DFT results

Co3Ni12Ga intermetallic in P4/mmm by r2SCAN+SOC -> μ₀H_a 1.3 T, magnetic hardness parameter 0.83, upper limit of the energy product 177 kJ/m³, spin magnetisation 0.94 T